Calculated properties

Formula	Space group	Functional	Result
rock-salt LaS	Fm-3m	PBE	volume of the unit cell 206.1 Å³; number of formula units Z 4; volume per atom 25.77 Å³
Rb2HgCdCl6	I4/m, no. 87	r2SCAN+rVV10	volume of the unit cell 554.2 Å³; number of formula units Z 2
SnCGe2	P-4m2, no. 115	PBEsol	volume of the unit cell 76.82 Å³; number of atoms in the cell 4; volume per atom 19.20 Å³
KCrVO6	P-1, no. 2	r2SCAN+rVV10	volume of the unit cell 282.2 Å³; number of atoms in the cell 18
MgAg2Cu	I-4m2	r2SCAN+rVV10	volume of the unit cell 125.8 Å³; number of formula units Z 2
Pd7SnSb2Te2	I4/mmm, no. 139	r2SCAN	volume of the unit cell (Z = 2) 494.4 Å³; volume per atom 20.60 Å³
TiSi2-type RuAl2	-	LDA	volume of the unit cell (24 atoms) 322.3 Å³
CaNi4Ge2	I4/mcm, no. 140	r2SCAN	volume of the unit cell 394.8 Å³; number of atoms in the cell 28
TlSr4O5	I4/m	r2SCAN	volume of the unit cell (Z = 2) 340.8 Å³
PdNiSi	P4/nmm	HSE06	volume of the unit cell 74.74 Å³; number of atoms in the cell 6; volume per atom 12.46 Å³
BaCaW2S8	I-4, no. 82	SevenNet-0+D3(BJ) (machine-learned potential)	volume of the unit cell 612.9 Å³; number of formula units Z 2
Sc6HfZrO12	Pm	r2SCAN	volume of the unit cell 220.6 Å³; number of atoms in the cell 20